Computed values

SrCa2O3 (space group Immm) by an estimate of the branch point (r²SCAN) → branch-point energy E$_{BP}$ above the valence-band edge 2.67 eV